Calculated properties

r²SCAN+rVV10 predicts that ScYTe₂ [R3m, no. 160] has an average QTAIM charge of Y of 1.48 e, an average QTAIM charge of Sc of 1.54 e and an average QTAIM charge of Te of -1.51 e. r2SCAN meta-GGA gives SnAu₄Pd₄ [I4/mmm, no. 139] a reflectance (λ = 450 nm) of 52 %, a reflectance (λ = 550 nm) of 57 %, a reflectance (λ = 633 nm) of 59 % and a reflectance (λ = 650 nm) of 61 %.